Calculated properties

Q: What does r2SCAN+rVV10 give for KB2PO6 in Pna2_1?
A: The unit cell volume (Z = 4) is 521.6 Å³.

Task: estimate the r2SCAN+rVV10 result for IrTeBr in R3m.
Answer: unit cell volume (hexagonal axes, 9 atoms) 231.6 Å³ and volume per atom 25.73 Å³